Tl2SnTe3 in Pnma was studied in r2SCAN+rVV10, where its calculated least direct gap equals 0.86 eV and its calculated band gap with spin-orbit coupling equals 0.47 eV.
NbNi4Al5 in P4/mmm was studied in DFT-PBEsol, where its formation energy equals -0.61 eV per atom.
Within DFT-HSE06, Ca2Zr3O8 in P-1 is found to have a formation energy of -3.41 eV per atom.
a-Se0.89Si0.11 was studied in r2SCAN+rVV10 (remark: a learned potential made the glass; this method failed its lab check; its conductivities tend to be low), where its Allen-Feldman thermal conductivity (100 K) equals 0.117 W/(m K), its Allen-Feldman thermal conductivity (150 K) equals 0.123 W/(m K), its Allen-Feldman thermal conductivity (200 K) equals 0.125 W/(m K), its Allen-Feldman thermal conductivity (250 K) equals 0.126 W/(m K), its Allen-Feldman thermal conductivity (400 K) equals 0.128 W/(m K) and its Allen-Feldman thermal conductivity (500 K) equals 0.128 W/(m K).